Calculations on CuTe2Cl [Pcca] with optB86b-vdW yield a cell volume V (16 atoms) of 422.4 Å³ and a volume per atom of 26.40 Å³.
Calculations on Fe2Ge3O8 [C2/m] with HSE06 yield a volume of the unit cell (Z = 2) of 274.8 Å³.
Calculations on BiSc5Te4 [Immm] with r2SCAN+rVV10 yield a cell volume (Z = 2) of 509.4 Å³.
Calculations on KSnSb [R3m] with r2SCAN yield a cell volume V (hexagonal axes, 9 atoms) of 332.9 Å³.
Calculations on HfZrCl8 [P2] with LDA yield a cell volume V of 242.8 Å³ and a number of formula units Z of 1.
With HISS+SOC, we obtain for In4Al4PAs7 [R3m] a unit cell volume (hexagonal axes) of 1192 Å³ and a number of formula units Z of 3.
Calculations on B1 InN with GFN1-xTB (tight binding) yield a volume of the conventional unit cell (8 atoms) of 114.8 Å³.
Calculations on Nb6AgBi [P4/nmm] with r2SCAN yield a volume of the conventional unit cell (16 atoms) of 315.4 Å³ and a volume per atom of 19.71 Å³.
Calculations on WC [F-43m] with r2SCAN yield a conventional cell volume of 102.1 Å³ and a number of formula units Z of 4.
Calculations on LiCoFeF6 [P321] with r2SCAN+U yield a cell volume V of 300.2 Å³, a number of formula units Z of 3 and a volume per atom of 11.12 Å³.
Calculations on Hf2S2SeTe [Pm] with rVV10 yield a unit-cell volume (6 atoms) of 154.3 Å³.
Calculations on rock-salt HfN [Fm-3m] with r2SCAN yield a unit cell volume (8 atoms) of 91.82 Å³.
Calculations on Cu2Sn3SiN4 [P21] with r2SCAN+rVV10 yield a unit cell volume of 1450 Å³, a number of atoms in the cell of 80 and a volume per atom of 18.13 Å³.
With r2SCAN+rVV10, we obtain for half-Heusler LuAuSn a volume of the unit cell (12 atoms) of 283.9 Å³.
With r2SCAN+rVV10, we obtain for NaIn5Se5S3 [R3m] a cell volume (hexagonal axes, 42 atoms) of 1072 Å³.
Calculations on YBiO4 [I41/amd] with r2SCAN yield a volume of the conventional unit cell (24 atoms) of 374.1 Å³ and a volume per atom of 15.59 Å³.
With r2SCAN, we obtain for MgCrZn4 [F-43m] a unit cell volume (Z = 4) of 364.6 Å³.
Calculations on NiGeRuO5 [I4/mmm] with r2SCAN+U yield a cell volume V (Z = 4) of 375.7 Å³.
Calculations on TiNi [Cmcm] with EAM (force field) (remark: doubtful: it relaxed to a cell whose proportions differ from the given one's by over 8%) yield a conventional cell volume (Z = 8) of 228.3 Å³.
Calculations on Ga2PAs [F-43m] with PET-OMat-S (machine-learned potential) yield a cell volume V of 1427 Å³ and a number of formula units Z of 16.
With r2SCAN+D3(BJ)-ATM+SOC, we obtain for CuIr3In8 [Pm-3m] a conventional cell volume of 252.2 Å³ and a number of atoms in the cell of 12.
With r2SCAN, we obtain for K2TiF6 [P-3m1] a cell volume V of 129.6 Å³ and a number of atoms in the cell of 9.
With HSE06, we obtain for Cr2Ir [Fd-3m] a unit cell volume of 287.2 Å³ and a number of atoms in the cell of 24.
Calculations on WMo3Se8 [Pmm2] with rev-vdW-DF2 yield a cell volume of 246.3 Å³ and a number of formula units Z of 1.